DFT (r2SCAN) run on tetragonal BaSbCl (P4/nmm) finished: unit cell volume (Z = 2) = 191.2 Å³, volume per atom = 31.87 Å³
DFT (r2SCAN) run on rhombohedral TaNb2CrN4 (R3m) finished: unit cell volume (hexagonal axes, Z = 3) = 248.0 Å³